Simulation summary

- rhombohedral SrZrN₂ in R3̄m, no. 166, +2.4% biaxial strain in the (0001) plane: HSE06 hybrid DFT theoretical band gap 1.3 eV
- hexagonal YPtGe in P6̄m2, no. 187: r2SCAN meta-GGA unscreened plasma energy of free electrons 4.81 eV, least unscreened plasma energy over polarisations 4.18 eV, lowest plasmon 13.26 eV, plasmonic quality −ε1/ε2 at 633 nm 0.04, sunlight absorbed by an opaque piece 47 %, daylight through a 10 nm film 29 %
- B2 TiRu in Pm-3m: AM05 density of states within about 0.2 eV of the Fermi level 0.262 states/eV per atom, mean Fermi velocity 6.928 10⁵ m/s, shear modulus (Hill average) 118.2 GPa, Young's modulus (Hill average) 304.2 GPa, elastic constant C11 456.9 GPa, elastic constant C12 127.8 GPa
- rhombohedral CsIF₆ in R3̄, no. 148: r2SCAN shifted to the HSE06 gap + spin-orbit coupling refractive index at long wavelengths 1.65, electronic permittivity 2.73, refractive index at 589 nm 1.69, birefringence at long wavelengths 0.011, birefringence at 589 nm 0.008, Abbe number 25
- monoclinic CuFeAsO₆ in C2/c, no. 15: r2SCAN+U formation energy -1.1 eV per atom
- amorphous Si47La44Mg9 oxynitride with 18% N: HSE06 hybrid DFT (remark: a learned potential made the glass) theoretical gap with tail states 4.608 eV
- Mg3Ni2RhIn3 in P-62m: r2SCAN meta-GGA absorption of a small sphere in water (400 to 700 nm) 15 μm²/μm³, absorption of a small sphere in water (700 to 1350 nm) 5.2 μm²/μm³
- GaVSe3 in P21/m: r2SCAN+rVV10 mean field temperature 999 K, Curie Weiss temperature 976 K, magnon bandwidth 402 meV, fastest magnon speed 11 km/s
- TiMo2Cu in F-43m: HSE06 hybrid DFT theoretical band gap 0.0 eV
- scheelite-type SrMoO4 in I41/a: r2SCAN meta-GGA nearest neighbours (Mo–O) 1.77 Å, nearest neighbours (Sr–O) 2.58 Å
- ZrTi2SnSe8 in C2/m: rVV10 formation energy -0.9 eV per atom
- orthorhombic CoGe₂ (001) in Cmce, no. 64, half a plane of Ge termination above Ge: r2SCAN meta-GGA work function 4.7 eV
- orthorhombic Sr₂Ti₃O₈ in Cmmm, no. 65: r2SCAN+U volume 12 Å³ per atom
- monoclinic Al₂Ti₂GeO₉ in C2/m, no. 12: TM theoretical widest gap near the Fermi level 2.409 eV, theoretical gap between filled and empty levels 2.409 eV
- orthorhombic BaNiF₅ in P2₁2₁2₁, no. 19: r2SCAN+U elastic constant (C11) 65.9 GPa, elastic constant (C12) 44.0 GPa, elastic constant (C13) 29.4 GPa, elastic constant (C22) 84.6 GPa, elastic constant (C23) 44.1 GPa, elastic constant (C33) 126 GPa
- rhombohedral perovskite CsGeBr₃: r2SCAN+D3 volume 35 Å³ per atom